First-principles data

r2SCAN+rVV10 predicts that C$_{7}$H$_{8}$N$_{4}$ (P2$_{1}$2$_{1}$2) has an energy above hull of 214 meV/atom, a cohesive energy of 4.83 eV/atom and a density of 1.46 g/cm³.